| crystal | space group | method | result |
|---|---|---|---|
| CdSHCl | Pmn2_1 | r²SCAN | volume of the conventional unit cell 157.7 Å³; number of formula units Z 2 |
| ZnPbAl | P4mm | GGA-PBE | volume of the conventional unit cell (Z = 1) 69.65 Å³ |
| TaHf2Ba4O10 | I4/mmm | r²SCAN | volume of the conventional unit cell (Z = 2) 516.1 Å³; volume per atom 15.18 Å³ |
| BeZnTe2 | P-4m2 | r²SCAN | volume of the conventional unit cell (Z = 1) 102.2 Å³; volume per atom 25.54 Å³ |